First-principles data

* KNa2As (space group R3m), on the lattice of KNa2P: hybrid DFT (HSE06) calculated E_g (direct) 0.496 eV
* trigonal CaSn₂S₃ (space group P3̄m1, No. 164): hybrid DFT (HSE06) calculated E_g (direct) 0.905 eV, median optical excitation energy 4.236 eV